DFT results

Compound  Space group  System  Method  Remark  Result
HfTi2N4  Cmcm  p-type transport  HSE06+SOC  -  Seebeck coefficient at 300 K (doping 1e+18 per cm³) -10 μV/K; Seebeck coefficient at 300 K (doping 1e+19 per cm³) -7 μV/K; Seebeck coefficient at 300 K (doping 1e+20 per cm³) 20 μV/K; Seebeck coefficient at 300 K (doping 1e+21 per cm³) 29 μV/K
TaSiAs  P4/nmm  p-type transport  HSE06+SOC  -  Seebeck coefficient at 300 K (doping 1e+18 per cm³) 7 μV/K; Seebeck coefficient at 300 K (doping 1e+19 per cm³) 7 μV/K; Seebeck coefficient at 300 K (doping 1e+20 per cm³) 8 μV/K; Seebeck coefficient at 300 K (doping 1e+21 per cm³) 9 μV/K
BaCdSbF  P4/nmm  free carriers (electrons)  r²SCAN+SOC  The undoped crystal's own electrons and holes change the coefficient by 10 μV/K or more up to 10¹⁸ per cm³ at 600 K and up to 10¹⁹ at 900 K, and the second set's often at heavier doping and lower temperature too. Those values hang on the gap, and on giving electrons and holes the same relaxation time. r2SCAN usually makes a gap too narrow. HSE06 gives these bands a gap of 0.65 eV  Seebeck coefficient at 300 K (doping 1e+18 per cm³) -367 μV/K; Seebeck coefficient at 300 K (doping 1e+19 per cm³) -182 μV/K; Seebeck coefficient at 300 K (doping 1e+20 per cm³) -44 μV/K
BaV2O6  C222  electrons  HSE06+SOC  -  Seebeck coefficient at 300 K (doping 1e+18 per cm³) -671 μV/K; Seebeck coefficient at 300 K (doping 1e+19 per cm³) -474 μV/K; Seebeck coefficient at 300 K (doping 1e+20 per cm³) -282 μV/K; Seebeck coefficient at 300 K (doping 1e+21 per cm³) -119 μV/K
cubic CsCdCl3  Pm-3m  holes  r²SCAN+SOC  -  Seebeck coefficient at 300 K (doping 1e+18 per cm³) 656 μV/K; Seebeck coefficient at 300 K (doping 1e+19 per cm³) 458 μV/K; Seebeck coefficient at 300 K (doping 1e+20 per cm³) 260 μV/K; Seebeck coefficient at 300 K (doping 1e+21 per cm³) 73 μV/K
barium aluminum pentafluoride (BaAlF5)  P2_12_12_1  free carriers (electrons)  HSE06+SOC  -  Seebeck coefficient at 300 K (doping 1e+18 per cm³) -401 μV/K; Seebeck coefficient at 300 K (doping 1e+19 per cm³) -211 μV/K; Seebeck coefficient at 300 K (doping 1e+20 per cm³) -68 μV/K
RhSbO4  I41md  holes  r²SCAN+SOC  The undoped crystal's own electrons and holes change the coefficient by 10 μV/K or more up to 10¹⁸ per cm³ at 600 K and up to 10²⁰ at 900 K, and the second set's often at heavier doping and lower temperature too. Those values, of which some even have their sign reversed, hang on the gap, and on giving electrons and holes the same relaxation time. r2SCAN usually makes a gap too narrow. HSE06 gives these bands a gap of 1.98 eV  Seebeck coefficient at 300 K (doping 1e+18 per cm³) 720 μV/K; Seebeck coefficient at 300 K (doping 1e+19 per cm³) 522 μV/K; Seebeck coefficient at 300 K (doping 1e+20 per cm³) 327 μV/K; Seebeck coefficient at 300 K (doping 1e+21 per cm³) 155 μV/K
barium metatantalate (BaTa2O6)  P-31m  free carriers (electrons)  r²SCAN+SOC  The electrons are so heavy that they may hop rather than move in bands, which the calculation assumes  Seebeck coefficient at 300 K (doping 1e+18 per cm³) -832 μV/K; Seebeck coefficient at 300 K (doping 1e+19 per cm³) -634 μV/K; Seebeck coefficient at 300 K (doping 1e+20 per cm³) -436 μV/K; Seebeck coefficient at 300 K (doping 1e+21 per cm³) -238 μV/K